First-principles data

compound, symmetry, functional, r2SCAN gap with the coupling [eV]
Ba₃Y₂MoO₉, No. 71, r2SCAN+SOC, 1.71
Tl₄IBr₃, No. 65, r2SCAN+SOC, 1.88
Na3HfF7, Cm, r2SCAN+SOC, 7.13
MgZr2F10, C2/c, r2SCAN+SOC, 6.68
Bi2InRhO6, P21/c, r2SCAN+SOC, 1.16
NaBiSi₂O₆, No. 15, r2SCAN+SOC, 3.80